As measured, U5O12Cl (phase not stated) has a formation enthalpy of -5854.4 kJ/mol, or -3.3709 eV/atom (single crystal, 298 K). When orthorhombic U5O12Cl [Pmma] is calculated with r²SCAN+U, the ΔHf is -3.4 eV atom⁻¹.
When tetragonal Al5RuCo4 [P4/mmm] is calculated with DFT-r2SCAN, the ΔHf is -0.6 eV atom⁻¹.
We ran DFT-PBEsol on tetragonal Rh2MgCa2 [P4/mbm] and found that its ΔHf is -0.3 eV atom⁻¹.
We ran DFT-r2SCAN on Li2ZrSn3S6 [C2/m] and found that its ΔHf is -1.0 eV atom⁻¹.
When trigonal W2STe3 [P-3m1] is calculated with optPBE-vdW, the ΔHf is -0.2 eV atom⁻¹.
We ran DFT-r2SCAN on orthorhombic In9Mg2Sr3 [Immm] and found that its ΔHf is -0.4 eV atom⁻¹.
When orthorhombic FeMo3B3 [Cmcm] is calculated with DFT-r2SCAN, the ΔHf is -0.4 eV atom⁻¹.
Experimentally, CaTe (Fm-3m) has a formation enthalpy of -63 kcal/mol. When B3 CaTe is calculated with r²SCAN+rVV10, the ΔHf is -1.6 eV atom⁻¹.